{"compound": "cubic HoH₂", "method": "DFT-r2SCAN", "volume of the unit cell [Å³]": 135.7, "number of formula units Z": 4}